crystal & symmetry & system & method & remark & work function Φ [eV] \\
\hline
AuCu2Sn3 & R-3 & (11-20) surface, 3.6 Å film & r²SCAN & - & 4.4 \\
cubic HgAu$_{3}$(211) surface & Pm$\bar{3}$m & - & GGA-PBEsol & - & 4.9 \\
tetragonal AlRu$_{2}$Sc$_{3}$(110) surface & P4/mmm & 9.1-Å-thick slab & r2SCAN+SOC & - & 4.0 \\
cubic Ir$_{7}$Sc$_{4}$Si$_{6}$(110) surface & Im$\bar{3}$m & top layer 2 Ir, then 2 Si & r²SCAN & - & 4.9 \\
orthorhombic IrRuO$_{4}$(110) surface & Cmmm & top layer O, then Ir & r²SCAN & - & 6.1 \\
ZnTi$_{2}$Ge$_{3}$ & - & (110) film, thickness ≈ 8 Å, indices referred to the ordered cell, Hf substituted for the outermost Ti & r²SCAN & - & 4.1 \\
inverse Heusler CoMn$_{2}$Ge(110) surface & - & 8.0-Å-thick slab & r²SCAN & doubtful & 4.6 \\
monoclinic Ni$_{2}$CoRu$_{3}$(010) surface & Cm & 5.2-Å-thick slab & GGA-PBEsol & - & 4.7 \\
Al8DyFe4 (101) & I4/mmm, #139 & terminated by Al over DyFe2Al2 & r²SCAN & - & 4.1 \\
hexagonal InPtEr(11$\bar{2}$1) surface & P$\bar{6}$2m & top layer 2 Pt, then 2 Er & r²SCAN & - & 3.8 \\
tetragonal AuTi(100) surface & P4/mmm & top layer a half layer of Au, then Ti & r²SCAN & - & 4.3 \\
Sr3AgSn3 & C2/m & (20-1) surface & GGA-PBEsol & - & 2.7 \\
tetragonal InPt$_{2}$Hf$_{2}$Sb(001) surface & I$\bar{4}$2d & top layer 2 Pt, then Hf$_{2}$InSb & r²SCAN & - & 4.3 \\
tetragonal Al$_{5}$Mn$_{3}$(101) surface & I4/mmm & top layer Al, then Al and Mn & r²SCAN & - & 4.2 \\
ThNbGe2 & Pnma & (110) surface & r2SCAN+rVV10 & - & 3.8 \\
orthorhombic InNi$_{2}$Y$_{2}$(111) surface & Cmmm & without spin polarization & r²SCAN & - & 3.6 \\